Calculated properties

InRu2Y6 in Immm, no. 71
functional: r2SCAN
mean Bader charge (Y): 1.20 e
mean Bader charge (Ru): -2.51 e
mean Bader charge (In): -2.20 e